FGeO₃P (space group #14)
functional: r2SCAN+rVV10
lattice vibrational entropy at 50 K: 14.4 J/(mol K)
lattice vibrational entropy at 100 K: 39.0 J/(mol K)
lattice vibrational entropy at 200 K: 84.6 J/(mol K)
lattice vibrational entropy at 298 K: 121.8 J/(mol K)
lattice vibrational entropy at 600 K: 204.0 J/(mol K)
lattice vibrational entropy at 1000 K: 274.2 J/(mol K)